First-principles data

DFT-r2SCAN predicts that monoclinic ScCuAs2O7(001) surface (space group C2, #5) has a surface energy of 0.5 J/m².
DFT-r2SCAN gives the (10-10) surface of YbHgPb (space group P63/mmc) (ending in HgPb over 2 Yb) a surface energy of 0.6 J/m².
DFT-r2SCAN gives tetragonal Ga2CuTi(001) surface (space group P4/mmm, #123) (terminated by a half-occupied layer of Ga over TiCu) a surface energy of 2.1 J/m².
DFT-r2SCAN predicts that rhombohedral NiHgO3(10-11) surface (space group R-3c, #167) has a surface energy of 1.0 J/m².
DFT-r2SCAN gives cubic BeZn3S4(100) surface (space group P-43m, #215) (terminated by a half-occupied layer of Zn over 2 S) a surface energy of 0.9 J/m².
DFT-r2SCAN predicts that orthorhombic Ni7Fe3Gd2(111) surface (space group Cmmm, #65) has a surface energy of 2.0 J/m².
r²SCAN+rVV10 predicts that tetragonal SnBe2SiAs4(123) surface (space group I-4, #82) (remark: may be polar) has a surface energy of 1.1 J/m².
DFT-r2SCAN gives the (111) surface of CuAuS (space group Cmme) (remark: perhaps lowered by a distortion) a surface energy of 0.3 J/m².
DFT-PBEsol gives tetragonal RuMnLaP2(100) surface (space group I-4m2, #119) (t_film = 6.0 Å) (remark: doubtful) a surface energy of 1.9 J/m².
DFT-r2SCAN predicts that monoclinic Pt3Ba2O8(110) surface (space group C2/m, #12) (terminated by O over O and Ba) has a surface energy of 0.9 J/m².
DFT-r2SCAN predicts that the (100) surface of CaP4 (space group P21/c) (ending in half a plane of Ca over P) has a surface energy of 0.8 J/m².
DFT-r2SCAN predicts that trigonal Al3FeNbSc(20-21) surface (space group P-3m1, #164) has a surface energy of 1.8 J/m².
DFT-r2SCAN gives orthorhombic BeZn15Ba8O24(100) surface (space group Fmm2, #42) a surface energy of 0.8 J/m².
DFT-r2SCAN gives stannite-type ZnCu2SiS4(101) surface a surface energy of 0.7 J/m².
DFT-r2SCAN gives orthorhombic Al4CoLa(101) surface (space group Pmma, #51) (terminated by a half-occupied layer of Al over La) a surface energy of 1.5 J/m².
DFT-r2SCAN gives monoclinic MoTi2C2(101) surface (space group C2/m, #12) (terminated by MoTi2C2 over MoTi2C2) a surface energy of 2.2 J/m².
r²SCAN+rVV10 gives orthorhombic AlLaBa2Se5(100) surface (space group Cmc21, #36) (terminated by AlLaBa2Se5 over AlLaBa2Se5) a surface energy of 0.9 J/m².
r²SCAN+U predicts that monoclinic In2MnNiO6(10-1) surface (space group P21/c, #14) has a surface energy of 1.6 J/m².
DFT-r2SCAN gives hexagonal Pt2YB(11-21) surface (space group P6222, #180) a surface energy of 1.8 J/m².
r²SCAN+rVV10 predicts that cubic AlCoRuTi(110) surface (space group F-43m, #216) (t_film = 4.2 Å) has a surface energy of 2.8 J/m².